DFT results

tetragonal Sr5In4Sn in P4/mmm, tetragonal, Mössbauer signal from 119Sn nuclei
functional: DFT (r2SCAN)
isomer shift against CaSnO3 or SnO2 (Sn): 2.27 mm/s
quadrupole splitting (Sn): 0.59 mm/s
field gradient Vzz (Sn): -7.06 ×10²¹ V/m²
field gradient's asymmetry (Sn): 0.00

a-SiO2–P2O5–B2O3–ZrO2 (62.1 mol% SiO2, 13.7 mol% P2O5, 10.6 mol% B2O3, 13.7 mol% ZrO2)
functional: DFT (r2SCAN)
remark: a learned potential made the glass
static dielectric constant: 4.995

Ti4TaAl5 in P4/mmm
functional: MS-PBEl
remark: doubtful: it includes the strain energy of another functional's geometry
energy of formation: -0.38 eV/atom

monoclinic K3NaW2O8 in C2/c, monoclinic
functional: DFT (r2SCAN)
bulk over shear modulus: 1.77
longitudinal sound speed: 3.47 km/s
transverse sound speed: 1.97 km/s
mean sound speed: 2.19 km/s
Debye temperature: 253 K
minimum lattice thermal conductivity: 0.62 W/(m K)